Simulation summary

| crystal | space group | case | method | remark | calculated bandgap energy [eV] |
|---|---|---|---|---|---|
| K3NaNp3Se8 | R-3m | - | r2SCAN+rVV10 | - | 0.8 |
| Zr5Al3 | I4/mcm | (101) slab, 12.0 Å film | HSE | - | 0.0 |
| HoBr2Cl | C2/m | - | r2SCAN+rVV10 | 4f levels left out | 4.3 |
| Zr3Fe2Au | P4/mmm | - | HSE | - | 0.0 |